When LuYCr2O8 in F222 is calculated with r2SCAN+U, the energy above hull is 6 meV/atom and the density is 5.32 g/cm³.
When orthorhombic Cu₃Ni₃Sn₂ in Fmmm, #69 is calculated with PET-OMat-S (machine-learned potential), the formation energy is -0.08 eV per atom.